{"formula": "hexagonal Ti4SiN3", "sg": "P6_3/mmc, No. 194", "xc": "r2SCAN", "electrical resistivity of a square nanowire 8 nm wide at room temperature (r2SCAN) [uOhm cm]": 47.7}
{"formula": "cubic PdSbTe", "sg": "P2_13, No. 198", "xc": "r2SCAN", "electrical resistivity of a square nanowire 8 nm wide at room temperature (r2SCAN) [uOhm cm]": 62.3}